Computed values

r²SCAN+U run on barium copper uranium oxide (Ba2CuUO6) (I4/m) finished: unit cell volume (20 atoms) = 297.6 Å³
MS0 run on InSnCu4 intermetallic (F-43m) finished: cell volume V = 351.8 Å³, number of formula units Z = 4
r²SCAN+rVV10 run on rock-salt LaO finished: unit cell volume = 135.0 Å³, number of atoms in the cell = 8
DFT-HSE06 run on iron tantalum oxide (Fe6Ta4O19) (P-31m) finished: unit cell volume = 429.2 Å³, number of formula units Z = 1, volume per atom = 14.80 Å³
SevenNet-l3i5 (machine-learned potential) run on In5As3SO2 (Pmm2) finished: conventional cell volume = 300.5 Å³, number of formula units Z = 1
DFT-r2SCAN run on zinc cadmium mercury sulfide (Zn3CdHg2S6) (P1) finished: volume of the unit cell (Z = 1) = 269.3 Å³
PET-OMat-S (machine-learned potential) run on Cd4MgS2Se3 (R3m) finished: cell volume V (hexagonal axes, 30 atoms) = 831.9 Å³
DFT-r2SCAN run on TaNb5W4Al2 intermetallic (I4mm) finished: volume of the unit cell = 404.3 Å³, number of formula units Z = 2
BEEF-vdW run on BN (Fmm2) (remark: doubtful: it relaxed to a cell whose proportions differ from the given one's by over 8%) finished: unit cell volume = 79.66 Å³, number of atoms in the cell = 8, volume per atom = 9.957 Å³
DFT-r2SCAN run on MoIr3 intermetallic (Pmmn) finished: unit cell volume (Z = 2) = 115.4 Å³
SCAN+rVV10 run on SrPdCu4 intermetallic (P-6m2) finished: unit cell volume (6 atoms) = 95.16 Å³, volume per atom = 15.86 Å³
DFT-PBEsol run on strontium gallium oxide (Sr3Ga2O6) (I4/mmm) finished: cell volume (Z = 2) = 296.0 Å³, volume per atom = 13.46 Å³
DFT-r2SCAN run on Hf7Si (P21/m) finished: volume of the conventional unit cell = 1349 Å³, number of formula units Z = 8
DFT-r2SCAN run on Ta2WNbC2 (Pm) finished: unit cell volume (Z = 1) = 80.98 Å³, volume per atom = 13.50 Å³
r²SCAN+SOC run on tin silicide (Sn3Si5) (Pmm2) finished: cell volume V = 201.1 Å³, number of atoms in the cell = 8, volume per atom = 25.14 Å³
r²SCAN+rVV10 run on SrK4P2S8 (Ibam) finished: volume of the conventional unit cell = 1535 Å³, number of atoms in the cell = 60, volume per atom = 25.58 Å³
r²SCAN+D3(BJ)-ATM run on Ba3SiSe3SO (Cm) finished: conventional cell volume = 532.2 Å³, number of atoms in the cell = 18
DFT-HSE06 run on yttrium silver gold telluride (Y4Ag3AuTe2) (Imm2) finished: volume of the conventional unit cell (20 atoms) = 534.7 Å³
r²SCAN+rVV10 run on barium manganese phosphide (BaMn2P2) (I4/mmm) finished: cell volume V (Z = 2) = 209.2 Å³, volume per atom = 20.92 Å³
DFT-PBE run on LiScPdIn (F-43m) finished: volume of the unit cell = 284.6 Å³, number of formula units Z = 4
optB86b-vdW run on SnBrCl (P6_3mc) finished: volume of the unit cell (6 atoms) = 175.1 Å³
PET-OMAD-S (machine-learned potential) run on AuGa2 intermetallic (Fm-3m) finished: unit cell volume = 224.8 Å³, number of formula units Z = 4
DFT (LDA) run on copper selenide (Cu7Se4) (P-43m) finished: volume of the unit cell = 173.9 Å³, number of formula units Z = 1
PET-OMat-S (machine-learned potential) run on AuNi8CuSn2 intermetallic (P3m1) finished: unit cell volume (12 atoms) = 155.6 Å³